DFT results

* a-(Al2O3)0.95(Ta2O5)0.05: r2SCAN+rVV10 (remark: a learned potential made the glass; this method failed its lab check; its conductivities tend to be low) Allen–Feldman thermal conductivity κ_AF at 300 K 1.40 W/mK, thermal diffusivity coefficient at 300 K 0.572 mm²/s
* hexagonal BaPd5 (P6/mmm): r²SCAN D_calc 9.58 g/cc, decomposition energy (negative if stable) -15 meV/atom, energy of cohesion 4.12 eV/atom, total DOS at the Fermi energy 0.91 per eV per atom; vs measured: density = 9.66 g/cm³ (CaCu5 type, X-ray density, X-ray powder diffraction)